1. Li2CrV(P2O7)2 [P1]: r2SCAN+U shifted to the HSE06 gap E_onset (direct absorption, α = 1/μm) 3.47 eV, calculated absorption onset relative to the band gap 0.05 eV, E_onset (direct absorption, α = 10/μm) 6.37 eV, direct optical absorption coefficient α at λ = 589 nm 0.00 per μm, theoretical maximum power conversion efficiency of a 0.5 μm thick solar cell from direct absorption 0.6 %
2. C4H7LiO2 [P21/c]: r2SCAN+rVV10 shifted to the HSE06 gap E_onset (direct absorption, α = 1/μm) 7.09 eV, calculated absorption onset relative to the band gap 0.10 eV, E_onset (direct absorption, α = 10/μm) 7.40 eV, direct optical absorption coefficient α at λ = 589 nm 0.00 per μm, theoretical maximum power conversion efficiency of a 0.5 μm thick solar cell from direct absorption 0.0 %